DFT results

La1 N4 Ta5 (C2/m) / r²SCAN / unit-cell volume (120 atoms) 1784 Å³
Zn5Ag3Al4 (Cm) / r²SCAN / cell volume (24 atoms) 376.9 Å³
RhCo (R-3m) / GGA-PBEsol / unit cell volume (hexagonal axes, Z = 3) 73.79 Å³ / volume per atom 12.30 Å³
NbSe (P-6m2) / r2SCAN+rVV10 / unit-cell volume 35.38 Å³ / number of atoms in the cell 2 / volume per atom 17.69 Å³
HfTiSiGe (Pm) / PET-OMAD-S (machine-learned potential) / unit-cell volume 129.4 Å³ / number of formula units Z 2
Al4 Pt1 Si2 Tb2 (I4/mmm) / r²SCAN / unit-cell volume 338.9 Å³ / number of atoms in the cell 18
LaCd2SbO6 (R3) / HSE06 / volume of the unit cell (hexagonal axes, 30 atoms) 412.2 Å³
In2 Pd3 Sn3 (R-3m) / GGA-PBEsol / unit cell volume (hexagonal axes, 24 atoms) 477.7 Å³
C15H9Br3N2O2 (P1) / r2SCAN+rVV10 / conventional cell volume (62 atoms) 758.3 Å³ / volume per atom 12.23 Å³
CsRbGa2S4 (C2) / PET-OMat-S (machine-learned potential) / unit cell volume 509.6 Å³ / number of formula units Z 2
Y2Mn5B4 (Fmmm) / r²SCAN / unit-cell volume 554.8 Å³ / number of formula units Z 4
Cd4Sb2O9 (P-3c1) / r²SCAN / cell volume (Z = 2) 392.4 Å³
ZrTaSi4 (F222) / GGA-PBE / conventional cell volume 373.5 Å³ / number of formula units Z 4
CdMnSe2 (Cm) / PET-OMat-S (machine-learned potential) / volume of the conventional unit cell 222.1 Å³ / number of atoms in the cell 8
Ca1 Ge1 Mg1 Si2 (Pm) / r²SCAN / volume of the unit cell 231.8 Å³ / number of formula units Z 2
Pt1 Tm1 (Pnma) / r²SCAN / unit cell volume (8 atoms) 167.4 Å³ / volume per atom 20.93 Å³
Hg2CdZnS4 (I-4) / r2SCAN+rVV10 / unit-cell volume (16 atoms) 379.2 Å³ / volume per atom 23.70 Å³
Cu2 Hf1 Pt1 (P4/mmm) / BLYP / unit-cell volume (Z = 1) 65.37 Å³
N5 Rb1 (Pmmn) / r2SCAN+rVV10 / unit-cell volume 222.8 Å³ / number of atoms in the cell 12
Fe1 Ir1 La1 Si2 (I-4m2) / GGA-PBEsol / volume of the unit cell 165.8 Å³ / number of atoms in the cell 10 / volume per atom 16.58 Å³
Al5 Ru1 (P2/m) / PET-OMat-S (machine-learned potential) / cell volume V (Z = 1) 91.59 Å³
C4 Hf5 O1 (C2/m) / r²SCAN / unit cell volume 247.6 Å³ / number of atoms in the cell 20
Ag2 Au1 Sn3 (P6_3/mmc) / SevenNet-0 (machine-learned potential) / unit cell volume 285.6 Å³ / number of atoms in the cell 12
Ce2 N3 Re1 (Immm) / r²SCAN / volume of the conventional unit cell (Z = 2) 168.8 Å³ / volume per atom 14.07 Å³
In2 Sb7 (P-31m) / vdW-DF2 / unit cell volume 346.2 Å³ / number of formula units Z 1
I3 Ru1 (C2/m) / r2SCAN+rVV10 / volume of the conventional unit cell 522.3 Å³ / number of formula units Z 4
Cl2 F2 In1 V1 (P4/mmm) / r2SCAN+U / unit cell volume (6 atoms) 125.4 Å³ / volume per atom 20.90 Å³
Ag8 La10 Pt1 Zn1 (I4/mmm) / r²SCAN / cell volume V 1090 Å³ / number of formula units Z 2
Co3 Pd4 Rh2 (R-3m) / r²SCAN / unit-cell volume (hexagonal axes) 365.3 Å³ / number of atoms in the cell 27
B1 F4 Na1 (P2_12_12_1) / r²SCAN / unit-cell volume 276.5 Å³ / number of atoms in the cell 24
Li2Sr2Si5O13 (P-1) / r²SCAN / cell volume 572.9 Å³ / number of atoms in the cell 44
θ-Al2Cu (I4/mcm) / PET-OMAD-S (machine-learned potential) / unit cell volume 173.5 Å³ / number of formula units Z 4